We ran full matrix elements in PBEsol, on HSE06's bands on CuBSeS in Cc (carriers: holes) and found that its mobility of holes computed using the full matrix elements is 690 cm²/Vs.